Calculated properties

DFT-r2SCAN gives Al$_2$Sc$_3$Zn$_2$ (space group C2/m) a CIE L* of 78, a color coordinate a* of 1, a b* coordinate in CIELAB colour space of -1 and a CIELAB chroma C* of 1.
DFT-r2SCAN gives Mg$_8$ScY$_2$ (space group C2/m) a CIE L* of 83, a color coordinate a* of 2, a b* coordinate in CIELAB colour space of 0.00 and a CIELAB chroma C* of 2.
DFT-r2SCAN predicts that Nb$_5$SbSi$_2$ (space group I4/mcm) has a CIE L* of 76, a color coordinate a* of 0.00, a b* coordinate in CIELAB colour space of 4 and a CIELAB chroma C* of 4.
DFT-r2SCAN predicts that CuPt$_2$Si$_4$ (space group R$\bar{3}$m) has a CIE L* of 79, a color coordinate a* of -1, a b* coordinate in CIELAB colour space of 5 and a CIELAB chroma C* of 5.
DFT-r2SCAN predicts that GeMg$_4$Sn$_3$Sr$_2$ (space group P$\bar{4}$m2) has a CIE L* of 73, a color coordinate a* of -2, a b* coordinate in CIELAB colour space of -9 and a CIELAB chroma C* of 10.
DFT-r2SCAN gives Ge$_3$MnSr (space group P6$_3$/mmc) a CIE L* of 80, a color coordinate a* of -1, a b* coordinate in CIELAB colour space of 2 and a CIELAB chroma C* of 3.
DFT-r2SCAN gives Ca$_3$Ga$_9$Ni$_2$ (space group Immm) a CIE L* of 80, a color coordinate a* of 1, a b* coordinate in CIELAB colour space of 2 and a CIELAB chroma C* of 3.
DFT-r2SCAN gives Al$_5$Ta (space group P6$_3$22) a CIE L* of 80, a color coordinate a* of -1, a b* coordinate in CIELAB colour space of -2 and a CIELAB chroma C* of 2.
DFT-r2SCAN predicts that Pd$_2$SnZr (space group P6$_3$/mmc) has a CIE L* of 74, a color coordinate a* of -3, a b* coordinate in CIELAB colour space of -6 and a CIELAB chroma C* of 6.
DFT-r2SCAN gives Sc5Ni4Pt (space group P4/mmm) a CIE L* of 66, a color coordinate a* of 7, a b* coordinate in CIELAB colour space of 1 and a CIELAB chroma C* of 7.
DFT-r2SCAN gives AlMgY (space group Imma) a CIE L* of 80, a color coordinate a* of -1, a b* coordinate in CIELAB colour space of 4 and a CIELAB chroma C* of 4.
DFT-r2SCAN predicts that As$_2$ScY (space group P4/mmm) has a CIE L* of 69, a color coordinate a* of 1, a b* coordinate in CIELAB colour space of 1 and a CIELAB chroma C* of 1.
DFT-r2SCAN predicts that GaInMg$_4$ (space group C2/m) has a CIE L* of 94, a color coordinate a* of -1, a b* coordinate in CIELAB colour space of -1 and a CIELAB chroma C* of 1.
r²SCAN+rVV10 predicts that AsSb$_3$Se$_2$Y$_6$ (space group C2/m) has a CIE L* of 64, a color coordinate a* of 0.00, a b* coordinate in CIELAB colour space of -3 and a CIELAB chroma C* of 3.
DFT-r2SCAN gives RuZn$_2$ (space group I4$_1$/amd) a CIE L* of 73, a color coordinate a* of 1, a b* coordinate in CIELAB colour space of -4 and a CIELAB chroma C* of 4.
DFT-r2SCAN gives Al$_2$HfIr (space group Cmcm) a CIE L* of 78, a color coordinate a* of -1, a b* coordinate in CIELAB colour space of 6 and a CIELAB chroma C* of 6.
DFT-r2SCAN predicts that Pt$_3$Si$_2$Sr (space group P6$_3$/mmc) has a CIE L* of 81, a color coordinate a* of -9, a b* coordinate in CIELAB colour space of 16 and a CIELAB chroma C* of 18.
DFT-r2SCAN predicts that Ga$_8$Zn (space group I4/mmm) has a CIE L* of 95, a color coordinate a* of 0.00, a b* coordinate in CIELAB colour space of -1 and a CIELAB chroma C* of 1.
DFT-r2SCAN predicts that AuCuPd$_4$ (space group P4/mmm) has a CIE L* of 84, a color coordinate a* of 0.00, a b* coordinate in CIELAB colour space of 6 and a CIELAB chroma C* of 6.
r²SCAN+rVV10 gives CmAs (space group Fm$\bar{3}$m) a CIE L* of 66, a color coordinate a* of 0.00, a b* coordinate in CIELAB colour space of 2 and a CIELAB chroma C* of 2.
DFT-r2SCAN gives AuMg$_6$Pt (space group R$\bar{3}$m) a CIE L* of 85, a color coordinate a* of -7, a b* coordinate in CIELAB colour space of -5 and a CIELAB chroma C* of 9.
DFT-r2SCAN predicts that BMg$_2$Pd$_2$Pt$_4$ (space group I4/mmm) has a CIE L* of 84, a color coordinate a* of 3, a b* coordinate in CIELAB colour space of 5 and a CIELAB chroma C* of 6.
DFT-r2SCAN gives CrNb$_2$W (space group P4/mmm) a CIE L* of 80, a color coordinate a* of 0.00, a b* coordinate in CIELAB colour space of -1 and a CIELAB chroma C* of 1.
DFT-r2SCAN predicts that Sc3Zr3CuTe2 (space group P-62m) has a CIE L* of 78, a color coordinate a* of 1, a b* coordinate in CIELAB colour space of 2 and a CIELAB chroma C* of 2.
DFT-r2SCAN gives Cu$_4$HfPd (space group F$\bar{4}$3m) a CIE L* of 80, a color coordinate a* of -5, a b* coordinate in CIELAB colour space of 3 and a CIELAB chroma C* of 6.
DFT-r2SCAN gives MoW$_7$ (space group Im$\bar{3}$m) a CIE L* of 79, a color coordinate a* of -2, a b* coordinate in CIELAB colour space of 3 and a CIELAB chroma C* of 3.
DFT-r2SCAN predicts that AsGe$_2$Pd$_8$ (space group C2/m) has a CIE L* of 78, a color coordinate a* of -2, a b* coordinate in CIELAB colour space of 6 and a CIELAB chroma C* of 7.
DFT-r2SCAN predicts that MnPtRuZn (space group F$\bar{4}$3m) has a CIE L* of 79, a color coordinate a* of 3, a b* coordinate in CIELAB colour space of 2 and a CIELAB chroma C* of 3.
DFT-r2SCAN predicts that Ga$_2$LaNi (space group Cmmm) has a CIE L* of 74, a color coordinate a* of 2, a b* coordinate in CIELAB colour space of 1 and a CIELAB chroma C* of 2.
DFT-r2SCAN gives FeNi$_2$W (space group I4/mmm) a CIE L* of 80, a color coordinate a* of 1, a b* coordinate in CIELAB colour space of -2 and a CIELAB chroma C* of 3.
DFT-r2SCAN predicts that LaIr2Si2 (space group P4/nmm) has a CIE L* of 75, a color coordinate a* of -2, a b* coordinate in CIELAB colour space of 7 and a CIELAB chroma C* of 7.
DFT-r2SCAN predicts that AuBa$_2$GaRh (space group P4/nmm) has a CIE L* of 76, a color coordinate a* of 0.00, a b* coordinate in CIELAB colour space of 12 and a CIELAB chroma C* of 12.